Calculations on a WSe2/Mo0.75W0.25Te2 heterobilayer with r2SCAN+rVV10 with HSE06 band edges yield a CBO (WSe2 relative to Mo0.75W0.25Te2) of 0.191 eV. With r2SCAN+rVV10 with HSE06 band edges, we obtain for a PdSe2/HfNBr heterobilayer a CBO (PdSe2 relative to HfNBr) of 0.330 eV. With r2SCAN+rVV10 with HSE06 band edges, we obtain for a Mo0.75W0.25S2/MoSi2N4 heterobilayer a CBO (Mo0.75W0.25S2 relative to MoSi2N4) of -0.511 eV. Calculations on a MoO3/HgI2 heterobilayer with r2SCAN+rVV10 with HSE06 band edges (remark: unreliable, as it has next to no gap) yield a CBO (MoO3 relative to HgI2) of -2.27 eV.